Simulation summary

Sc3Ag2Zn7 (space group R-3m)
functional: r2SCAN meta-GGA
E_hull: 40 meV atom⁻¹
cohesive energy: 2.64 eV/atom
total density of states (TDOS) at E_F: 0.61 per eV per atom
Sommerfeld constant without mass enhancement: 17.4 mJ/(mol K²)
density ρ: 6.68 g/cc

Mn2Ni9Sb (space group P4/mmm)
functional: r2SCAN meta-GGA
E_hull: 15 meV atom⁻¹
cohesive energy: 4.40 eV/atom
total density of states (TDOS) at E_F: 0.54 per eV per atom
Sommerfeld constant without mass enhancement: 15.2 mJ/(mol K²)
density ρ: 9.01 g/cc
formation enthalpy with spin-orbit coupling: -0.161 eV/atom

CsNiPu2Se4 (space group Cmcm)
functional: r2SCAN+rVV10
E_hull: 30 meV atom⁻¹
cohesive energy: 4.52 eV/atom
total density of states (TDOS) at E_F: 0.33 per eV per atom
Sommerfeld constant without mass enhancement: 6.24 mJ/(mol K²)
density ρ: 7.44 g/cc
formation enthalpy with spin-orbit coupling: -1.509 eV/atom

Sr2PtI (space group P2_1/m)
functional: r2SCAN+rVV10
E_hull: 0.0 meV atom⁻¹
cohesive energy: 4.09 eV/atom
total density of states (TDOS) at E_F: 0.38 per eV per atom
Sommerfeld constant without mass enhancement: 3.60 mJ/(mol K²)
density ρ: 6.42 g/cc
formation enthalpy with spin-orbit coupling: -1.187 eV/atom

La4PtAg3 (space group P4/mmm)
functional: r2SCAN meta-GGA
E_hull: 44 meV atom⁻¹
cohesive energy: 4.24 eV/atom
total density of states (TDOS) at E_F: 0.86 per eV per atom
Sommerfeld constant without mass enhancement: 16.32 mJ/(mol K²)
density ρ: 8.30 g/cc
formation enthalpy with spin-orbit coupling: -0.478 eV/atom

LaYIn6 (space group P-6m2)
functional: r2SCAN meta-GGA
E_hull: 39 meV atom⁻¹
cohesive energy: 3.33 eV/atom
total density of states (TDOS) at E_F: 0.36 per eV per atom
Sommerfeld constant without mass enhancement: 6.72 mJ/(mol K²)
density ρ: 7.34 g/cc

TiPdCu (space group Pnma)
functional: r2SCAN meta-GGA
E_hull: 0.0 meV atom⁻¹
cohesive energy: 4.68 eV/atom
total density of states (TDOS) at E_F: 0.44 per eV per atom
Sommerfeld constant without mass enhancement: 3.09 mJ/(mol K²)
density ρ: 8.49 g/cc

TiCo2Rh (space group P4/mmm)
functional: r2SCAN meta-GGA
E_hull: 48 meV atom⁻¹
cohesive energy: 5.27 eV/atom
total density of states (TDOS) at E_F: 0.55 per eV per atom
Sommerfeld constant without mass enhancement: 5.16 mJ/(mol K²)
density ρ: 8.77 g/cc

Ta3AlC2 (space group P63/mmc)
functional: r2SCAN meta-GGA
E_hull: 0.0 meV atom⁻¹
cohesive energy: 7.77 eV/atom
total density of states (TDOS) at E_F: 0.07 per eV per atom
Sommerfeld constant without mass enhancement: 1.02 mJ/(mol K²)
density ρ: 12.45 g/cc
formation enthalpy with spin-orbit coupling: -0.651 eV/atom
measured: density = 12.2 g/cm³ (theoretical density from lattice parameters)

MgTi3N (space group Pm-3m)
functional: r2SCAN meta-GGA
E_hull: 97 meV atom⁻¹
cohesive energy: 4.89 eV/atom
total density of states (TDOS) at E_F: 0.59 per eV per atom
Sommerfeld constant without mass enhancement: 6.95 mJ/(mol K²)
density ρ: 4.14 g/cc

Rh10BP4 (space group R-3m)
functional: r2SCAN meta-GGA
E_hull: 38 meV atom⁻¹
cohesive energy: 5.64 eV/atom
total density of states (TDOS) at E_F: 0.40 per eV per atom
Sommerfeld constant without mass enhancement: 14.2 mJ/(mol K²)
density ρ: 9.52 g/cc

VCo2Ga3 (space group P4/mmm)
functional: r2SCAN meta-GGA
E_hull: 76 meV atom⁻¹
cohesive energy: 3.97 eV/atom
total density of states (TDOS) at E_F: 0.32 per eV per atom
Sommerfeld constant without mass enhancement: 4.50 mJ/(mol K²)
density ρ: 8.29 g/cc

CaZn3Ge2 (space group C2/m)
functional: r2SCAN meta-GGA
E_hull: 82 meV atom⁻¹
cohesive energy: 2.64 eV/atom
total density of states (TDOS) at E_F: 0.19 per eV per atom
Sommerfeld constant without mass enhancement: 2.70 mJ/(mol K²)
density ρ: 5.66 g/cc

Rh2PdSi (space group P4/mmm)
functional: r2SCAN meta-GGA
E_hull: 79 meV atom⁻¹
cohesive energy: 5.41 eV/atom
total density of states (TDOS) at E_F: 0.72 per eV per atom
Sommerfeld constant without mass enhancement: 6.80 mJ/(mol K²)
density ρ: 10.42 g/cc

K4Np3ZrS8 (space group R-3m)
functional: r2SCAN+rVV10
E_hull: 18 meV atom⁻¹
cohesive energy: 4.95 eV/atom
total density of states (TDOS) at E_F: 0.16 per eV per atom
Sommerfeld constant without mass enhancement: 6.1 mJ/(mol K²)
density ρ: 4.91 g/cc
formation enthalpy with spin-orbit coupling: -1.844 eV/atom

Zr2Nb (space group P4/nmm)
functional: r2SCAN meta-GGA
E_hull: 65 meV atom⁻¹
cohesive energy: 5.87 eV/atom
total density of states (TDOS) at E_F: 1.40 per eV per atom
Sommerfeld constant without mass enhancement: 9.93 mJ/(mol K²)
density ρ: 7.08 g/cc

NaY2Se3 (space group Immm)
functional: r2SCAN meta-GGA
E_hull: 9 meV atom⁻¹
cohesive energy: 4.81 eV/atom
total density of states (TDOS) at E_F: 0.30 per eV per atom
Sommerfeld constant without mass enhancement: 4.26 mJ/(mol K²)
density ρ: 4.97 g/cc

TaFe6Al5 (space group P2/m)
functional: r2SCAN meta-GGA
E_hull: 72 meV atom⁻¹
cohesive energy: 4.69 eV/atom
total density of states (TDOS) at E_F: 0.51 per eV per atom
Sommerfeld constant without mass enhancement: 14.5 mJ/(mol K²)
density ρ: 7.16 g/cc
formation enthalpy with spin-orbit coupling: -0.195 eV/atom

Cs2Cu2Br5 (space group C2/m)
functional: r2SCAN+rVV10
E_hull: 14 meV atom⁻¹
cohesive energy: 3.06 eV/atom
total density of states (TDOS) at E_F: 0.13 per eV per atom
Sommerfeld constant without mass enhancement: 2.70 mJ/(mol K²)
density ρ: 4.64 g/cc

Y3IrPt2Zn3 (space group P-62m)
functional: r2SCAN meta-GGA
E_hull: 14 meV atom⁻¹
cohesive energy: 4.85 eV/atom
total density of states (TDOS) at E_F: 0.55 per eV per atom
Sommerfeld constant without mass enhancement: 11.61 mJ/(mol K²)
density ρ: 9.96 g/cc
formation enthalpy with spin-orbit coupling: -0.909 eV/atom

Ba4Ni3CoS8 (space group Amm2)
functional: r2SCAN meta-GGA
E_hull: 29 meV atom⁻¹
cohesive energy: 4.59 eV/atom
total density of states (TDOS) at E_F: 0.31 per eV per atom
Sommerfeld constant without mass enhancement: 11.7 mJ/(mol K²)
density ρ: 4.78 g/cc

Sr3Mg2Ga9 (space group Immm)
functional: r2SCAN meta-GGA
E_hull: 48 meV atom⁻¹
cohesive energy: 2.88 eV/atom
total density of states (TDOS) at E_F: 0.33 per eV per atom
Sommerfeld constant without mass enhancement: 11.1 mJ/(mol K²)
density ρ: 5.16 g/cc

InGa2Te4 (space group P-42m)
functional: r2SCAN+rVV10
E_hull: 104 meV atom⁻¹
cohesive energy: 2.98 eV/atom
total density of states (TDOS) at E_F: 0.37 per eV per atom
Sommerfeld constant without mass enhancement: 6.16 mJ/(mol K²)
density ρ: 5.52 g/cc
formation enthalpy with spin-orbit coupling: -0.298 eV/atom

Hf3Pt12In (space group P4/mmm)
functional: r2SCAN meta-GGA
E_hull: 0.0 meV atom⁻¹
cohesive energy: 6.60 eV/atom
total density of states (TDOS) at E_F: 0.29 per eV per atom
Sommerfeld constant without mass enhancement: 11.0 mJ/(mol K²)
density ρ: 19.28 g/cc
formation enthalpy with spin-orbit coupling: -0.967 eV/atom